When La4Sn2Bi [#122] is calculated with r²SCAN, the total spin mag. moment incl. SO coupling is 0.70 μB per formula unit.
When La4CuTe3 [#13] is calculated with r²SCAN+rVV10, the total spin mag. moment incl. SO coupling is 0.56 μB per formula unit.
We ran r²SCAN on ScTi3Sb2 [#107] and found that its total spin mag. moment incl. SO coupling is 1.29 μB per formula unit.
We ran r²SCAN on Sc12Pt6In [#204] and found that its total spin mag. moment incl. SO coupling is 1.33 μB per formula unit.